- orthorhombic BaNb2O6 (Pbam): PET-OMat-S+D3(BJ) (machine-learned potential) cell volume V (Z = 2) 256.7 Å³
- SrAuIn2 (P21/m): r2SCAN cell volume V (8 atoms) 221.0 Å³